Calculated properties

Q: What does r2SCAN give for Nb2Rh2In (I4/mmm)?
A: The cell volume is 168.6 Å³ and the number of formula units Z is 2.

Q: What does HSE06 give for B2 AgBr?
A: The unit cell volume (Z = 1) is 46.20 Å³.